Q: What does DFT-r2SCAN give for alpha-zinc metaphosphate (temperature: 60)?
A: The lattice contribution to the thermal conductivity at 60 K, maximized over direction (Boltzmann equation, r2SCAN functional) is 42.52 W/m-K, the mean κ_lat at 60 K with no phonon–isotope scattering (r2SCAN phonon BTE) is 29.08 W/m-K, the four-phonon (4ph) share of scattering among the phonons responsible for heat transport at 60 K from the Peierls–Boltzmann equation in r2SCAN is 3.8 %, the MFP below which phonons contribute 50% of κ_lat at 60 K (r²SCAN, BTE) is 347.5 nm, the phononic thermal conductivity κ_ph parallel to the crystallographic a axis at 60 K from the BTE at the r2SCAN level is 20.75 W/m-K and the lattice thermal conductivity along the b axis at 60 K (BTE, r2SCAN) is 20.26 W/m-K.

Task: estimate the DFT-HSE06 result for C7H7NO5U (P-1).
Answer: theoretical lowest direct bandgap 3.86 eV, theoretical E_g^SOC 3.57 eV and theoretical SOC-corrected minimum direct gap 3.57 eV

Q: What does rVV10 give for TiIr (Pmma)?
A: The formation enthalpy is -0.86 eV atom⁻¹.

Task: estimate the DFT-PBEsol result for BrIK (Cm).
Answer: average volume per atom 40.8 Å³ per atom

Q: What does DFT-r2SCAN give for Ca₂Zn₁₇ (R3̄m)?
A: The average volume per atom is 15.8 Å³ per atom.

Task: estimate the DFT-r2SCAN result for Ag₃Au₄Ga (Immm).
Answer: EFG tensor eigenvalue V_zz for Ga 4.47 ×10²¹ V/m², gallium electric field gradient (EFG) asymmetry parameter 0.89, Ga NQCC (absolute value) 18.5 MHz and highest ν_NQR(Ga) 10.4 MHz

Task: estimate the r2SCAN+U result for Al₂BCa₂MnO₁₆Si₄ (P1̄).
Answer: number of 2p electrons per boron atom in filled states 1.0, centroid of the occupied B 2p PDOS (E_VBM = 0) -6.77 eV, number of 2p electrons per oxygen atom in filled states 5.1 and centroid of the occupied O 2p PDOS (E_VBM = 0) -3.79 eV

Task: estimate the DFT-r2SCAN result for Nb3Fe8Zn (R3m).
Answer: average Bader volume per Nb atom 14.8 Å3, average Bader volume per Fe atom 12.7 Å3 and average Bader volume per Zn atom 13.4 Å3

Q: What does DD-RSH-CAM give for Cd on Te's site in Mg2CdTe3 (Cc) (site 4a at 0.37 0.09 0.12)?
A: The transition level ε(-1/-2) measured from the VBM is 3.16 eV and the transition level ε(-1/-2) measured down from the CBM is 0.14 eV.

Task: estimate the r2SCAN+rVV10 result for Cu(001) on C-ended W2C(110) (ζ-Fe2N structure).
Answer: interfacial work of separation 2.87 J/m², W_ad (capped at 2γ_metal) 2.87 J/m², wetting angle 65.2 degrees and separation between the metal and substrate slabs 1.83 Å

Q: What does DFT-HSE06 give for a Dy dopant on a Hg site (DyHg) in wurtzite-stannite Cu₂HgS₄Si (remark: further charges may be stable; 4f levels left out)?
A: The transition level ε(+1/0) measured from the VBM is 1.59 eV and the transition level ε(+1/0) measured down from the CBM is 0.05 eV.

Q: What does DFT-HSE06 give for the Mg-Mg pair (MgAl–MgAl) in α-aluminum(III) oxide (R3̄c) (remark: the host may rearrange around Mg_Al–Mg_Al(+2))?
A: The transition level ε(+2/+1) measured from the VBM is 0.02 eV and the transition level ε(+2/+1) measured down from the CBM is 8.09 eV.

Q: What does DFT-r2SCAN give for Cr₃Cs₂Te₆ (C2/m) (remark: the magnetic order is undecided)?
A: The net magnetization is 0.77 μB/atom.

Task: estimate the DFT-r2SCAN result for KO₈PrS₂ (P1̄) (at 300 K).
Answer: lattice thermal conductivity 1.2 W/m-K, lattice contribution to thermal conductivity in the isotopically pure limit 1.2 W/m-K, lattice thermal conductivity κ_L for 100 nm grains 1.1 W/m-K, phonon thermal diffusivity D_ph 0.58 mm²/s, constant-volume volumetric heat capacity ρc_v 2.07 MJ/(m³ K) and heat-capacity-weighted anharmonic phonon linewidth as a percentage of frequency 3.6

Task: estimate the HISS result for Hf₂SSe₅Zr (P3m1) (on the lattice of ZrPt2SSe5).
Answer: theoretical VBM–CBM gap 0.58 eV

Q: What does r2SCAN with spin–orbit coupling give for C13H11Cl2N (P-1)?
A: The magnitude of the valence-band spin splitting is 0.00 meV, the VB spin-splitting coefficient α is 0.00 eV Å, the energy separation of the spin-split conduction bands is 0.00 meV and the linear spin-splitting coefficient of the conduction band is 0.00 eV Å.

Q: What does r2SCAN with spin–orbit coupling give for Al₂Sn₂Sr₃ (Immm) (remark: The undoped crystal's own electrons and holes change the coefficient by 10 μV/K or more up to 10²¹ per cm³ at 300 K, up to 10²¹ at 600 K and up to 10²¹ at 900 K, and the second set's often at heavier doping and lower temperature too. Those values, of which some even have their sign reversed, hang on the overlap, and on giving electrons and holes the same relaxation time. r2SCAN can close a real gap. HSE06 gives these bands no gap)?
A: The intrinsic a-axis thermopower at 300 K is -11 uV/K, the intrinsic a-axis thermopower at 600 K is -20 uV/K, the intrinsic a-axis thermopower at 900 K is -28 uV/K, the undoped b-axis Seebeck coefficient at 300 K is 9 uV/K, the undoped b-axis Seebeck coefficient at 600 K is 13 uV/K and the undoped b-axis Seebeck coefficient at 900 K is 14 uV/K.

Task: estimate the DFT-r2SCAN result for InLuO₃ (P6₃cm).
Answer: 1D u_rms(Lu) at 0 K 0.030 Å, 1D u_rms(In) at 0 K 0.032 Å and 1D u_rms(O) at 0 K 0.054 Å

Q: What does r2SCAN+rVV10 with HSE06 band edges give for a titanium(0001) coating on polar orthorhombic hafnia-structured zirconia(110)?
A: The E_c − E_F at the interface is 1.05 eV.

Q: What does DFT-r2SCAN give for LaRuSi₃ (I4mm)?
A: The formation enthalpy is -0.73 eV atom⁻¹.

Task: estimate the DFT-HSE06 result for AgNi₂S₃ (P3̄m1).
Answer: theoretical VBM–CBM gap 0.28 eV

Task: estimate the r2SCAN+rVV10 result for As₂Ba₆ClI₃ (C2/m).
Answer: number of 5p electrons per iodine atom in filled states 5.7, band center ε_5p − E_F of occupied I states -5.50 eV, number of 3p electrons per chlorine atom in filled states 5.8 and band center ε_3p − E_F of occupied Cl states -6.76 eV

Q: What does DFT-r2SCAN give for AgPdY (I4mm)?
A: The number of 4d electrons per yttrium atom in filled states is 2.1, the band center ε_4d − E_F of occupied Y states is -2.19 eV, the number of 4d electrons per palladium atom in filled states is 9.4, the band center ε_4d − E_F of occupied Pd states is -2.73 eV, the number of 4d electrons per silver atom in filled states is 9.8 and the band center ε_4d − E_F of occupied Ag states is -5.10 eV.

Task: estimate the r2SCAN+rVV10 result for CuInSe₄Si (I4̄).
Answer: max. phonon frequency 439 1/cm, highest LO phonon frequency at Γ 432 1/cm, average phonon frequency 173 1/cm, first-moment Debye temperature 332 K, maximum phonon gap 132 1/cm and ZPVE 32.2 meV atom⁻¹

Q: What does r2SCAN+U give for BaCo2(PO4)2 (P21/c)?
A: The energy above hull (E_hull) is 15 meV atom⁻¹ and the crystallographic density D_x is 3.94 g/cm³.

Q: What does DFT-r2SCAN give for Fe₂NbNi₉ (P4/mmm)?
A: The average Bader volume per Nb atom is 12.0 Å3, the average Bader volume per Fe atom is 10.2 Å3 and the average Bader volume per Ni atom is 11.4 Å3.

Q: What does r2SCAN with HSE06 band edges give for an In dopant on a Si site (InSi) in β-triboron silicide (site 8h at 0 0.15 0.0)?
A: The no. of unpaired electrons for defect charge +1 is 0.00, the no. of unpaired electrons for defect charge 0 is 1 and the no. of unpaired electrons for defect charge -1 is 0.00.

Q: What does DFT-r2SCAN give for Ba₅Cl₂O₉Ru₂ (P6₃/mmc) (at 300 K)?
A: The phonon frequency below which 50% of the heat is carried for a grain size of 100 nm is 45 1/cm and the phonon frequency below which 90% of the heat is carried for a grain size of 100 nm is 397 1/cm.

Task: estimate the DFT-r2SCAN result for Ge₃S₄Sr (Pm).
Answer: F_vib(50 K) 31 meV atom⁻¹, F_vib(100 K) 27 meV atom⁻¹, F_vib(298 K) -23 meV atom⁻¹, F_vib(600 K) -160 meV atom⁻¹ and F_vib(1000 K) -400 meV atom⁻¹

Q: What does DFT-r2SCAN give for CuMgRhZn (F4̄3m)?
A: The number of 4d electrons per rhodium atom in filled states is 8.9, the band center ε_4d − E_F of occupied Rh states is -2.37 eV, the number of 3d electrons per copper atom in filled states is 9.8, the band center ε_3d − E_F of occupied Cu states is -3.30 eV, the number of 3d electrons per zinc atom in filled states is 10 and the band center ε_3d − E_F of occupied Zn states is -7.33 eV.

Q: What does DFT-r2SCAN give for Hf2Rh2BiSb (Pm)?
A: The average Bader volume per Hf atom is 15.1 Å3, the average Bader volume per Rh atom is 22.0 Å3, the average Bader volume per Bi atom is 26.8 Å3 and the average Bader volume per Sb atom is 25.3 Å3.

Q: What does r2SCAN with spin–orbit coupling give for CuInSiTe₄ (I4̄) (remark: The undoped crystal's own electrons and holes change the coefficient by 10 μV/K or more up to 10¹⁸ per cm³ at 900 K, and the second set's often at heavier doping and lower temperature too. Those values hang on the gap, and on giving electrons and holes the same relaxation time. r2SCAN usually makes a gap too narrow. HSE06 gives these bands a gap of 1.51 eV)?
A: The σ/τ at zero doping and T = 600 K is 0.00016 ×10¹⁸ per Ω m s and the σ/τ at zero doping and T = 900 K is 0.011 ×10¹⁸ per Ω m s.